Computed values

Compound & Symmetry & Case & experiment & Theory & Result \\
\hline
Ag3Hg2In3Te8 & P-4 & - & - & r²SCAN+rVV10 & density 6.43 g/cc; energy above the lowest-energy combination of other phases 2 meV per atom; cohesive energy 2.72 eV/atom \\
Pb$_3$S$_{17}$Zn$_{17}$ & P3m1 & - & - & r²SCAN & density 4.91 g/cc; energy above the lowest-energy combination of other phases 25 meV per atom; cohesive energy 3.14 eV/atom; DOS at the Fermi level 0.04 per eV per atom \\
KB2H7 & Imm2 & - & - & r²SCAN & density 0.95 g/cc; energy above the lowest-energy combination of other phases 50 meV per atom; cohesive energy 3.23 eV/atom \\
Mo$_3$Si$_4$U$_2$ & P2$_1$/c & - & - & r²SCAN & density 9.58 g/cc; energy above the lowest-energy combination of other phases -59 meV per atom; cohesive energy 5.65 eV/atom; DOS at the Fermi level 0.64 per eV per atom \\
stannite Ag$_2$S$_4$SnZn & - & no spin & Ag2S4SnZn (pirquitasite, I-4): density = 4.822 g/cm³ (calculated from X-ray cell, X-ray diffraction) & r²SCAN & density 4.78 g/cc; cohesive energy 3.27 eV/atom \\
Hf$_3$KP$_4$ & R$\bar{3}$m & - & - & r²SCAN & density 6.83 g/cc; cohesive energy 5.37 eV/atom; DOS at the Fermi level 0.239 per eV per atom \\
AuI$_5$Mo$_3$Se & P$\bar{1}$ & no spin & - & r²SCAN & density 5.37 g/cc; cohesive energy 3.34 eV/atom \\
AgBiS2 & P3121 & - & AgBiS2 (matildite, P-3m1): density = 6.9 g/cm³ (measured density) & GGA-PBE & density 6.57 g/cc; energy above the lowest-energy combination of other phases 4 meV per atom; cohesive energy 3.05 eV/atom \\